chromium manganese iridium nitride (Cr2MnIrN) in Pmm2, orthorhombic was studied in r2SCAN, where its product of resistivity and electron mean free path along the least favourable axis equals 36.0 ×10⁻¹⁶ Ω m². Within r2SCAN, intermetallic Co7Ga in Fm-3m, cubic is found to have a mass per unit volume of 8.96 g/cm^3. Within r2SCAN, harmonic, beta-gallium(III) selenide in Cc, monoclinic is found to have a r²SCAN maximum phonon frequency ω_max of 298 cm^-1, a lowest phonon frequency at cell-doubling wave vectors from r2SCAN (negative values denote imaginary modes) of 40 cm^-1, a ratio of the frequencies just above and just below the lowest phonon gap in r2SCAN (1 for a gapless spectrum) of 1.15 and a r2SCAN harmonic volumetric specific heat at 298 K of 1.546 MJ/(m³·K). CaIn2Sb in P4/mmm (at 3 GPa) was studied in HISS, where its computed band gap Eg equals 0.00 eV.